First-principles data

compound; space group; system; theory; remark; result
HfPtSi; Pnma; Zr substituting for Hf, 1 in 8; vdW-DF3-opt1; -; computed energy of the lowest unoccupied state relative to the highest occupied state 0.000 eV
scandium monoxide; R-3m; -; HSE; doubtful; computed energy of the lowest unoccupied state relative to the highest occupied state 0.000 eV
InCrS3 (indium chromium sulfide); -; Sb_S (next to 1 Cr and 2 In) in a sheet, 1/12 substitution; HSE; doubtful: the moment doesn't fit the electron count, so bands are partly filled on this k-mesh; "computed energy of the lowest unoccupied state relative to the highest occupied state 0.000 eV; total spin moment ms of the cell 12 Bohr magnetons; largest local magnetic moment (spin contribution) 3.297 Bohr magnetons"
Sr4Sn2PO7; Cm; close pair; DFT-LDA; -; computed energy of the lowest unoccupied state relative to the highest occupied state 0.249 eV